{"formula": "Ag2CuF6", "sg": "P2_1/c", "xc": "r2SCAN+U", "net magnetization [μB/atom]": 0.00}